With SevenNet-0 (machine-learned potential), we obtain for LiGaSeS (I212121) a Voigt–Reuss–Hill shear modulus of 17.10 GPa, a Hill Young's modulus EH of 44.05 GPa, a highest zone-center phonon frequency of the computed cell of 295.4 cm-1, a mixing enthalpy with respect to I4̄2d LiGaS₂ and I4̄2d LiGaSe₂ of 4.214 meV per atom, a ν (Hill average) of 0.288 and a polycrystalline P-wave velocity of 4.052 km s⁻¹.
Calculations on PtTiS₃Te (Cm) with r2SCAN+D3(BJ) yield a Voigt–Reuss–Hill shear modulus of 25.10 GPa, a Hill Young's modulus EH of 62.22 GPa and a ν (Hill average) of 0.239.
Calculations on Al₂InAs₂Sb (I4̄m2) with SevenNet-l3i5 (machine-learned potential) yield a Voigt–Reuss–Hill shear modulus of 22.12 GPa, a Hill Young's modulus EH of 58.51 GPa, a C11 of 87.86 GPa, a C12 of 33.51 GPa, a C13 of 43.85 GPa and a C33 of 77.13 GPa.
With SevenNet-l3i5 (machine-learned potential), we obtain for WZrTi2N4 (Pmm2) a Voigt–Reuss–Hill shear modulus of 74.46 GPa, a Hill Young's modulus EH of 201.4 GPa, a ν (Hill average) of 0.352, a polycrystalline P-wave velocity of 6.193 km s⁻¹, a polycrystalline shear wave velocity of 2.958 km s⁻¹ and a Debye temperature from elastic constants of 453.6 K.
With r2SCAN, we obtain for the magnesium nitride Mg₃N₂ (P6₃/mmc) a Voigt–Reuss–Hill shear modulus of 80.90 GPa, a Hill Young's modulus EH of 198.0 GPa, a C11 of 227.7 GPa, a C12 of 96.85 GPa and a C13 of 50.76 GPa.
With PET-OMat-S+D3(BJ) (machine-learned potential), we obtain for Zn3Se2Te (I-4m2) a Voigt–Reuss–Hill shear modulus of 24.30 GPa, a Hill Young's modulus EH of 63.85 GPa, a C11 of 98.80 GPa, a C12 of 26.73 GPa, a C13 of 47.12 GPa and a C33 of 74.71 GPa.
With SevenNet-0 (machine-learned potential), we obtain for the W-Ag compound W₇Ag (C2/m) a Voigt–Reuss–Hill shear modulus of 39.64 GPa, a Hill Young's modulus EH of 113.7 GPa, a ν (Hill average) of 0.434, a polycrystalline P-wave velocity of 4.372 km s⁻¹, a polycrystalline shear wave velocity of 1.494 km s⁻¹ and a Debye temperature from elastic constants of 199.5 K.
Calculations on the manganese cobalt aluminum oxide MnCoAl₄O₈ (F4̄3m) with PET-OMat-S (machine-learned potential) (remark: not the ground state) yield a Voigt–Reuss–Hill shear modulus of 70.68 GPa, a Hill Young's modulus EH of 187.9 GPa, a C11 of 244.9 GPa, a C12 of 153.1 GPa, a C44 of 94.42 GPa and a ν (Hill average) of 0.330.